According to DFT (r2SCAN), the 189Os Mössbauer parameters of hexagonal ReOs3 in No. 194 has an osmium isomer shift δ_IS (rel. to Ir-189 source) of -0.66 mm/s.